Simulation summary

Ni3CuIn2 (space group P-6m2) by MACE-MPA-0 (machine-learned potential) -> cell volume per atom 16.3 A^3/atom